hexagonal GeSb4Te7 in P-3m1
functional: r2SCAN+rVV10 shifted to the HSE06 gap
n_∞: 6.33
high-frequency relative permittivity: 40.1
real part of the complex refractive index at 589 nm: 5.00
long-wavelength birefringence: 0.568
Δn at 589 nm: 1.103
direct absorption onset at α = 1 μm⁻¹: 0.60 eV